Q: What does r2SCAN give for Hf2Cr4Si5 in #72?
A: The ΔE_hull is 0.0 meV per atom, the atomisation energy per atom is 5.02 eV per atom, the Fermi-level density of states is 0.46 per eV per atom, the Sommerfeld parameter γ from the bare DOS at EF is 11.8 mJ/(mol K²), the mass per unit volume is 7.77 g/cm3 and the formation energy with SOC is -0.473 eV per atom.

Q: What does r2SCAN give for CuAuSn in #139?
A: The phonon entropy Sph(50 K) is 27.3 J/(mol K), the phonon entropy Sph(100 K) is 63.0 J/(mol K), the phonon entropy Sph(200 K) is 109.5 J/(mol K), the phonon entropy Sph(298 K) is 138.3 J/(mol K), the phonon entropy Sph(600 K) is 189.9 J/(mol K) and the phonon entropy Sph(1000 K) is 228.0 J/(mol K).

Q: What does PBEsol+DMFT give for AuCu2GaS4 in #1 (remark: doubtful: differences from other cells or methods may come from unequal k-meshes, smearings or other settings)?
A: The electronic heat capacity coefficient is 11.192 mJ/(mol K²).

Task: estimate the PBEsol+DMFT result for Fe2C in I4/mcm (at 4 GPa).
Answer: electronic heat capacity coefficient 33.18 mJ/(mol K²)